Computed values

Compound & Symmetry & Method & Result \\
\hline
BiHg2K12Te5 & R-3m, No. 166 & r2SCAN+rVV10 & unit cell volume (hexagonal axes, Z = 6) 4997 Å³; volume per atom 41.64 Å³ \\
A15 Nb & - & rev-vdW-DF2 & unit cell volume 145.9 Å³; number of atoms in the cell 8 \\
Rb & Fm-3m, No. 225 & PET-OMat-S (machine-learned potential) & unit cell volume 365.5 Å³; number of atoms in the cell 4 \\
HfSHBr & R3m, No. 160 & MACE-MPA-0+D3(BJ) (machine-learned potential) & unit cell volume (hexagonal axes, Z = 3) 215.9 Å³ \\
LaAuAl & Pnma & DFT-PBEsol & unit cell volume (Z = 4) 266.3 Å³ \\
Bi2TlO4Br & P4/mmm, No. 123 & r2SCANh & unit cell volume 138.6 Å³; number of atoms in the cell 8 \\
La3WSi6O18 & P3 & DFT (r2SCAN) & unit cell volume (Z = 1) 386.7 Å³; volume per atom 13.81 Å³ \\
Hg2Pb2S3Se & R-3m, No. 166 & DFT-PBEsol & unit cell volume (hexagonal axes, 24 atoms) 560.6 Å³; volume per atom 23.36 Å³ \\
Cu2Ag3 & P4mm, No. 99 & EAM (force field) & unit cell volume 149.6 Å³; number of atoms in the cell 10; volume per atom 14.96 Å³ \\
Ga3PBiSb & P3m1, No. 156 & PET-OMat-S (machine-learned potential) & unit cell volume 168.3 Å³; number of formula units Z 1; volume per atom 28.05 Å³ \\
hexagonal TaSi2 & - & DFT-PBEsol & unit cell volume 128.9 Å³; number of atoms in the cell 9 \\
Ga3Lu & P6_3/mmc, No. 194 & DFT (r2SCAN) & unit cell volume (8 atoms) 145.4 Å³; volume per atom 18.18 Å³ \\